Simulation summary

According to PBEsol, SnSi$_{4}$C$_{5}$ (R3m, rhombohedral) has a cell volume (hexagonal axes) of 342.1 Å³, a number of formula units Z of 3 and a volume per atom of 11.40 Å³.

At the MS0 level, ZrNiSi$_{4}$ (R$\bar{3}$m, rhombohedral) shows a cell volume V (hexagonal axes) of 280.3 Å³ and a number of formula units Z of 3.

At the HSE06 level, LaAu$_{4}$In$_{3}$ (P4/mmm, tetragonal) shows a unit-cell volume of 189.9 Å³ and a number of formula units Z of 1.

According to r2SCAN+SOC, Ca$_{2}$AuZn$_{2}$ (Immm, orthorhombic) has a cell volume (10 atoms) of 222.3 Å³.

According to PET-OMat-S (machine-learned potential), Gd$_{2}$Ni$_{8}$AlGe (Immm, orthorhombic) has a unit cell volume (24 atoms) of 341.4 Å³ and a volume per atom of 14.22 Å³.

According to r²SCAN, In4Al3P5As2 (R3m) has a unit cell volume (hexagonal axes) of 1011 Å³ and a number of formula units Z of 3.

At the r²SCAN level, Sr$_{3}$V$_{5}$S$_{11}$ (C2/c, monoclinic) shows a unit cell volume (152 atoms) of 3090 Å³.

According to HSE06, Ag$_{2}$TlGaSSe$_{3}$ (P1, triclinic) has a volume of the conventional unit cell of 210.1 Å³ and a number of atoms in the cell of 8.

At the PET-OMat-S (machine-learned potential) level, NbIrCoAl (F$\bar{4}$3m, cubic) shows a conventional cell volume (16 atoms) of 233.9 Å³ and a volume per atom of 14.62 Å³.

According to r2SCAN+rVV10, Ba2MgTe3 (Pnma) has a conventional cell volume of 892.1 Å³ and a number of atoms in the cell of 24.

At the LDA level, MgZn2HgSe4 (Pmm2) shows a unit-cell volume of 196.1 Å³ and a number of formula units Z of 1.

According to LDA, simple cubic antimony has a cell volume V of 28.03 Å³ and a number of atoms in the cell of 1.

According to r2SCAN+SOC, TiAsTe (C2/m, monoclinic) has a unit cell volume of 244.0 Å³, a number of formula units Z of 4 and a volume per atom of 20.33 Å³.

According to r²SCAN, La6GeSe5 (C2/m) has a cell volume V of 696.2 Å³ and a number of formula units Z of 2.

According to r2SCAN+U+rVV10, SrMn$_{2}$O$_{4}$ (I4$_{1}$/a, tetragonal) has a unit cell volume of 347.8 Å³, a number of atoms in the cell of 28 and a volume per atom of 12.42 Å³.

At the PET-OMat-S (machine-learned potential) level, ordered Cd$_{0.125}$Hg$_{0.5}$Zn$_{0.375}$Se (R3m, rhombohedral) shows a unit cell volume (hexagonal axes, 48 atoms) of 1340 Å³.